Computed values

Ca₂ZrSnO₆ (space group R3), (11-20)-oriented surface, O termination above O and O, from the bulk band edges / r2SCAN meta-GGA / surface electron affinity: 1.9 eV